hybrid DFT (HSE06) predicts that a missing Cu atom in BaCu2F2Se2Sr (space group P4mm, No. 99) has an ε(-1/0) − Ev of 0.10 eV and an Ec − ε(-1/0) of 2.43 eV.
hybrid DFT (HSE06) gives Te on Mo's site in In2MoO4(TeO3)2 (space group P21/c) an ε(-3/-2) − Ev of 2.95 eV and an Ec − ε(-3/-2) of 0.97 eV.
hybrid DFT (HSE06) predicts that S replacing O in MoO3-II (2e Wyckoff site, (x, y, z) = (0.6, 0.25, 0.18)) has an ε(+3/+4) − Ev of 1.59 eV, an Ec − ε(+3/+4) of 1.95 eV, an ε(-1/0) − Ev of 2.87 eV and an Ec − ε(-1/0) of 0.67 eV.
hybrid DFT (HSE06) gives S on O's site in orthorhombic-I HfO2 (space group Pbca) (site 8c at 0.13 0.71 0.37) (remark: further charges may be stable) an ε(+2/+4) − Ev of 1.40 eV, an Ec − ε(+2/+4) of 4.57 eV, an ε(0/+2) − Ev of 2.00 eV and an Ec − ε(0/+2) of 3.97 eV.
hybrid DFT (HSE06) gives an interstitial H atom in P2Se6Sn2 (space group P21/c, No. 14) (remark: further charges may be stable) an ε(-1/+1) − Ev of 1.06 eV and an Ec − ε(-1/+1) of 0.65 eV.
hybrid DFT (HSE06) predicts that O on Te's site in ZnTe (space group F-43m) has an ε(-1/0) − Ev of 1.92 eV and an Ec − ε(-1/0) of 0.40 eV.
DFT (r2SCAN) gives N replacing S in tungstenite (S2W) (space group P63/mmc, No. 194) an ε(-1/0) − Ev of 0.11 eV.
hybrid DFT (HSE06) gives the Si self-interstitial in Bi2O9Si3 (space group P63/m, No. 176) an ε(-2/-1) − Ev of 4.79 eV, an Ec − ε(-2/-1) of 0.29 eV, an ε(-3/-2) − Ev of 4.89 eV and an Ec − ε(-3/-2) of 0.20 eV.
DD-RSH-CAM predicts that As vacancy in Ca3Al2As4 (space group C2/c) (site 8f at 0.15 0.09 0.94) (remark: further charges may be stable) has an ε(-3/-1) − Ev of 1.78 eV and an Ec − ε(-3/-1) of 0.09 eV.
DD-RSH-CAM gives Mg replacing Nd in α-B3NdO6 (remark: further charges may be stable; 4f levels left out) an ε(-1/0) − Ev of 2.48 eV and an Ec − ε(-1/0) of 7.10 eV.
hybrid DFT (HSE06) gives a missing As atom in monoclinic As2Se3 (space group P21/c, No. 14) (4e Wyckoff site, (x, y, z) = (0.11, 0.18, 0.49)) (remark: further charges may be stable) an ε(-1/+1) − Ev of 0.92 eV, an Ec − ε(-1/+1) of 1.15 eV, an ε(-3/-1) − Ev of 1.75 eV and an Ec − ε(-3/-1) of 0.33 eV.
hybrid DFT (HSE06) gives interstitial Mo in Si2(CN2)N2 (space group Aea2) an ε(+2/+3) − Ev of 0.47 eV, an Ec − ε(+2/+3) of 5.33 eV, an ε(+1/+2) − Ev of 1.39 eV, an Ec − ε(+1/+2) of 4.40 eV, an ε(0/+1) − Ev of 2.17 eV and an Ec − ε(0/+1) of 3.62 eV.
DD-RSH-CAM predicts that N replacing O in B2O6TiZn (space group P21/c, No. 14) (4e Wyckoff site, (x, y, z) = (0.48, 0.54, 0.76)) has an ε(0/+1) − Ev of 2.12 eV, an Ec − ε(0/+1) of 3.83 eV, an ε(-1/0) − Ev of 3.17 eV and an Ec − ε(-1/0) of 2.79 eV.